Formula & Space group & Method & Remark & Result \\
\hline
Mg5VO6 & No. 12 & HSE06 hybrid DFT & - & unit-cell volume (Z = 2) 225.4 Å³ \\
PbCd3Se3Te & No. 25 & optPBE-vdW & - & cell volume V 274.7 Å³; number of atoms in the cell 8 \\
Ba2SrB2O6 & No. 12 & HSE06 hybrid DFT & - & cell volume (Z = 2) 324.7 Å³; volume per atom 14.76 Å³ \\
Li2Cd2In2Te5Se & P1 & HSE06 hybrid DFT & - & volume of the conventional unit cell 391.4 Å³; number of formula units Z 1; volume per atom 32.62 Å³ \\
CuPt-ordered InGaSb2 & R3m & WC & - & volume of the conventional unit cell (hexagonal axes, 12 atoms) 386.2 Å³ \\
Sc4AgNi2Mg & No. 166 & HISS & - & unit cell volume (hexagonal axes, Z = 3) 442.1 Å³ \\
PbTiO2Se & No. 25 & vdW-DF-cx & - & volume of the conventional unit cell (Z = 1) 87.59 Å³; volume per atom 17.52 Å³ \\
Er6CoTe2 & No. 38 & r2SCAN+rVV10 & - & unit cell volume 451.1 Å³; number of atoms in the cell 18; volume per atom 25.06 Å³ \\
CaSb2 & P21/m & PET-OMat-S (machine-learned potential) & - & unit cell volume 174.4 Å³; number of formula units Z 2 \\
Au2In2TeSe3 & C2 & MACE-MPA-0 (machine-learned potential) & - & unit-cell volume 476.1 Å³; number of atoms in the cell 16 \\
AgAl & P213 & DFT (PBEsol) & - & cell volume 130.9 Å³; number of formula units Z 4 \\
NaBiS2 & R-3m & MACE-MPA-0 (machine-learned potential) & - & cell volume (hexagonal axes, Z = 3) 293.9 Å³ \\
CsNaMg8Sb2Te6 & No. 164 & optB86b-vdW & - & unit-cell volume 599.4 Å³; number of formula units Z 1 \\
SrP6 & No. 70 & PET-OMat-S (machine-learned potential) & doubtful: it relaxed to a cell whose proportions differ from the given one's by over 8% & volume of the conventional unit cell 1199 Å³; number of formula units Z 8 \\
stannite-type copper cadmium tin selenide & - & r2SCAN+D3(BJ)+SOC & - & cell volume (Z = 2) 385.9 Å³; volume per atom 24.12 Å³ \\
MgHg5Te6 & No. 156 & r2SCAN meta-GGA & - & unit cell volume 424.0 Å³; number of formula units Z 1; volume per atom 35.33 Å³ \\
Al4SiO4 & No. 36 & r2SCAN meta-GGA & - & conventional cell volume 556.6 Å³; number of atoms in the cell 36; volume per atom 15.46 Å³ \\
Ca2Zn4Al3Sn & C222 & r2SCAN meta-GGA & - & cell volume 395.0 Å³; number of formula units Z 2 \\
VSn & No. 198 & DFT (PBEsol) & - & unit cell volume (Z = 4) 138.6 Å³ \\
Y2MgO2Se2 & No. 166 & r2SCAN+rVV10 & - & volume of the conventional unit cell (hexagonal axes) 378.0 Å³; number of formula units Z 3 \\
Mn3HgSTe3 & No. 156 & PET-OMat-S (machine-learned potential) & - & volume of the unit cell 245.0 Å³; number of formula units Z 1 \\
Hf2ReSi2 & No. 127 & r2SCAN meta-GGA & - & cell volume V (Z = 2) 162.2 Å³; volume per atom 16.22 Å³ \\
CuC10N4H4S4Cl2 & No. 2 & r2SCAN+rVV10 & - & cell volume (Z = 1) 332.8 Å³ \\
Sn3PtS4Se2Te2 & P1 & BEEF-vdW & doubtful: it relaxed to a cell whose proportions differ from the given one's by over 8% & unit cell volume (12 atoms) 332.9 Å³ \\